Calculated properties

P63/mmc Ti2AlN(0001) on I4/mmm Bi2O2Se(103) was studied in r2SCAN+rVV10, where its shortest nearest-neighbor distance across the interface equals 1.95 Å.
monoclinic C6H8AuN3 (C2/m, No. 12) was studied in r2SCAN+rVV10, where its formation energy relative to the convex hull equals 231 meV per atom, its E$_{coh}$ equals 4.61 eV/atom, its theoretical density equals 2.94 g cm⁻³ and its ΔH$_f$ (incl. SOC) equals 0.013 eV/atom.
Within r²SCAN, ordered Ba$_3$As$_{0.5}$P$_{1.5}$ (R3, No. 146) is found to have a Kurtz–Perry effective second-harmonic generation coefficient d$_{KP}$ of 3.27 pm/V, a maximum second-order NLO coefficient d for co-polarized fundamental and SH waves of 4.54 pm/V and a Miller's delta of 0.018 pm/V.
Within r2SCAN shifted to the HSE06 gap, RaPb(SO$_4$)$_2$ (Pmc2$_1$, No. 26) is found to have a long-wavelength index of refraction of 1.78, a high-frequency dielectric constant of 3.16, an index of refraction at 589 nm of 1.80, a birefringence Δn at long wavelengths of 0.012, a double refraction for 589 nm light of 0.012 and an Abbe number of 53.
Within DD-RSH-CAM with spin-orbit coupling, the scandium tungsten oxide Sc$_2$WO$_6$ (P321, No. 150) is found to have a calculated DD-RSH-CAM direct–fundamental gap difference E$_g$,dir − E$_g$ of 0.12 eV.
intermetallic V$_2$CuAu (P4mm, No. 99) was studied in r²SCAN, where its σ$_{abs}$/V for a small spherical nanoparticle in water at λ = 400–700 nm equals 9.9 μm²/μm³ and its σ$_{abs}$/V for a small spherical nanoparticle in water at λ = 700–1350 nm equals 2.8 μm²/μm³.
Interstitial O in Pb6B10O21 (P-1) was studied in HSE, where its E(+2/0) - E$_{VBM}$ equals 0.37 eV, its E$_{CBM}$ - E(+2/0) equals 3.98 eV, its E(0/-1) - E$_{VBM}$ equals 1.64 eV, its E$_{CBM}$ - E(0/-1) equals 2.72 eV, its E(-1/-2) - E$_{VBM}$ equals 1.76 eV and its E$_{CBM}$ - E(-1/-2) equals 2.60 eV.
the calcium magnesium oxide Ca$_6$Mg$_2$O (Fm-3m, No. 225) was studied in r²SCAN (remark: metallic, and in good metals electrons carry most of the heat), where its electronic part of the thermal conductivity at 300 K derived from the electrical resistivity via the W–F law equals 21 W m-1 K-1, its bulk-to-shear modulus ratio equals 2.21, its longitudinal elastic wave velocity (v$_l$) equals 5.02 km s⁻¹, its sound velocity v$_T$ (shear mode) equals 2.67 km s⁻¹, its mean sound speed equals 2.98 km s⁻¹, its Debye temperature equals 286 K and its minimum phonon thermal conductivity equals 0.60 W m-1 K-1.
the interface between titanium disilicide and silicon(111), with segregated Sb was studied in r2SCAN with HSE06 band edges (remark: this method failed its lab check), where its φ$_{Bn}$ equals 0.35 eV and its φ$_{Bp}$ equals 0.77 eV.
Sr$_3$LaMn$_2$Ti$_2$O$_{12}$ (P1, No. 1) was studied in r2SCAN+U, where its T$_N$ equals 25 K, its molecular-field ordering temperature equals 367 K, its Curie–Weiss temperature equals 305 K, its spin-wave bandwidth equals 111 meV and its maximum magnon propagation speed equals 2.8 km s⁻¹.
Mg2Ga2Se4S (P-3m1) was studied in r2SCAN+rVV10, where its phonon cutoff frequency equals 354 1/cm, its highest zone-centre LO frequency equals 354 1/cm, its average phonon frequency equals 179 1/cm, its Debye temperature from the first moment of the phonon density of states equals 343 K, its widest phononic band gap equals 0 1/cm and its ZPE equals 33.3 meV per atom.
monolayer platinum disulfide stacked on monolayer MoSSe was studied in r2SCAN+rVV10 with HSE06 band edges (remark: this method failed a lab check: barrier for holes), where its valence band lineup (MoSSe measured from PtS$_2$) equals 1.24 eV.
Within DFT-LDA, the hafnium nickel silicide HfNi$_2$Si$_2$ (I4/mmm, No. 139) (-1.5% uniaxial strain along [100]) is found to have a DOS near E$_F$ (about ±0.2 eV) of 0.538 states/eV per atom.
La$_6$As$_2$PSe$_3$ (C2/m, No. 12) was studied in r2SCAN+rVV10, where its average volume per atom equals 28.5 A^3/atom.
Within r²SCAN, the calcium copper silicide CaCu$_2$Si$_2$ (I4/mmm, No. 139) is found to have a total magnetic moment per atom of 0.00 μB/atom.
Within r2SCAN+SOC, the barium titanium phosphide BaTiP$_2$ (R-3m, No. 166) (on the lattice of BaHfP2) is found to have a DOS near E$_F$ (about ±0.2 eV) of 0.212 states/eV per atom and an average v$_F$ of 4.359 10⁵ m/s.